| Formula | Space group | Theory | Unit cell volume (Z = 2) [Å³] |
|---|---|---|---|
| cubic Ag2O | Pn-3m | optB88-vdW | 111.5 |